Simulation summary

PBEsol gives tetragonal Heusler Rh2FeSn a volume of the conventional unit cell of 116.9 Å³, a number of formula units Z of 2 and a volume per atom of 14.61 Å³.

MACE-MPA-0 (machine-learned potential) predicts that LaYB4C4 [P4/m] has a volume of the conventional unit cell (10 atoms) of 108.3 Å³.

mBEEF gives LaInTe2 [R3m] a cell volume (hexagonal axes, Z = 3) of 467.3 Å³ and a volume per atom of 38.94 Å³.

MACE-MPA-0 (machine-learned potential) gives B20 FeSi a volume of the unit cell (8 atoms) of 85.96 Å³.

r2SCAN gives CaMg2CdSe4 [I4/mmm] a cell volume V of 364.4 Å³ and a number of atoms in the cell of 16.

PET-OMAD-S (machine-learned potential) predicts that PbCdSeTe [R3m] has a volume of the unit cell (hexagonal axes) of 330.3 Å³, a number of atoms in the cell of 12 and a volume per atom of 27.52 Å³.

MACE-MPA-0 (machine-learned potential) gives LaIrGe3 [I4mm] a conventional cell volume (10 atoms) of 203.1 Å³.

PET-OMAD-S (machine-learned potential) predicts that ZnCdGe2As4 [I-4] has a unit-cell volume (16 atoms) of 379.4 Å³.